Computed values

When FeIr2Pd in No. 160 is calculated with r2SCAN, the convex hull distance ΔE_hull is 119 meV/atom, the cohesive energy of the solid is 5.77 eV per atom, the DOS at E_F is 0.91 per eV per atom, the unrenormalized Sommerfeld coefficient γ_0 is 8.60 mJ/(mol K²), the ρ is 16.33 g/cm3 and the energy of formation including the spin-orbit interaction is -0.022 eV per atom. When Ti4O5 in I4/m is calculated with PBEsol+DMFT, the Sommerfeld coefficient is 12.195 mJ/(mol K²). When PtIr2 in No. 164 is calculated with r2SCAN, the entropy at 298.15 K is 113.82 J/(mol K). We ran r2SCAN+rVV10 on Zr2S2IBr in No. 25 and found that its convex hull distance ΔE_hull is 2 meV/atom, its cohesive energy of the solid is 5.16 eV per atom, its DOS at E_F is 0.36 per eV per atom, its unrenormalized Sommerfeld coefficient γ_0 is 5.04 mJ/(mol K²), its ρ is 4.82 g/cm3 and its energy of formation including the spin-orbit interaction is -1.649 eV per atom. We ran r2SCAN on RuTeSe in No. 198 and found that its phonon entropy S_ph(50 K) is 5.4 J/(mol K), its phonon entropy S_ph(100 K) is 25.2 J/(mol K), its phonon entropy S_ph(200 K) is 63.6 J/(mol K), its phonon entropy S_ph(298 K) is 90.3 J/(mol K), its phonon entropy S_ph(600 K) is 141.0 J/(mol K) and its phonon entropy S_ph(1000 K) is 178.8 J/(mol K). We ran r2SCAN, harmonic, at constant volume on MoSi2-type FeAl2 in No. 139 and found that its r2SCAN harmonic phonon heat capacity at 298 K is 63.0 J/(mol K). When TiSiOx glass (Ti:Si = 89:11) is calculated with r2SCAN+rVV10 (remark: a learned potential made the glass), the vibrational contribution to the entropy at 300 K is 2.01 k_B per atom and the E_ZPE is 78.2 meV/atom. We ran r2SCAN on Y4AgZn in No. 123 and found that its convex hull distance ΔE_hull is 33 meV/atom, its cohesive energy of the solid is 3.68 eV per atom, its DOS at E_F is 0.71 per eV per atom, its unrenormalized Sommerfeld coefficient γ_0 is 10.08 mJ/(mol K²) and its ρ is 5.47 g/cm3.